B2 CoGa in Pm-3m
functional: AM05
cell volume: 22.82 Å³
number of atoms in the cell: 2

In4V2O7 in P-3m1
functional: PBE
volume of the unit cell: 238.8 Å³
number of formula units Z: 1

MgAu2SiS3Se in Cm, monoclinic
functional: SG4
unit cell volume (Z = 2): 336.1 Å³

Cd3F2Br4 in I4/mmm, tetragonal
functional: PBEsol
volume of the unit cell: 530.8 Å³
number of atoms in the cell: 18